{"compound": "NaH2Se(SeH)", "space_group": "Cc", "method": "rev-vdW-DF2", "net moment [μB/formula unit]": 0.00}
{"compound": "Sr₂OTe", "space_group": "No. 129", "method": "r2SCAN+rVV10", "net moment [μB/formula unit]": 0.00}
{"compound": "PrBO₃", "space_group": "No. 11", "method": "HSE06 hybrid DFT", "remark": "4f moments left out", "net moment [μB/formula unit]": 0.00}
{"compound": "cubic perovskite KMnF₃", "method": "PBEsol+U", "remark": "other calculations of this phase find no net moment", "net moment [μB/formula unit]": 5.0}
{"compound": "Si₂BSb", "space_group": "No. 122", "method": "r2SCAN meta-GGA", "net moment [μB/formula unit]": 0.00}
{"compound": "Mg₆MnGa₂", "space_group": "No. 8", "method": "r2SCAN meta-GGA", "net moment [μB/formula unit]": 0.00}
{"compound": "K₂AuSb", "space_group": "No. 63", "method": "r2SCAN+rVV10", "net moment [μB/formula unit]": 0.00}
{"compound": "Li2FeN2", "space_group": "Ibam", "method": "r2SCAN meta-GGA", "net moment [μB/formula unit]": 0.00}
{"compound": "RbRh₄Ge₃", "space_group": "No. 123", "method": "r2SCAN+rVV10", "net moment [μB/formula unit]": 0.00}
{"compound": "MgNb₃₅N₁₈", "space_group": "No. 8", "method": "r2SCAN meta-GGA", "net moment [μB/formula unit]": 0.00}
{"compound": "Rb₄CuSi₂O₇", "space_group": "No. 2", "method": "r2SCAN meta-GGA", "net moment [μB/formula unit]": 0.00}
{"compound": "In₂TiO₅", "space_group": "No. 62", "method": "r2SCANh", "net moment [μB/formula unit]": 0.00}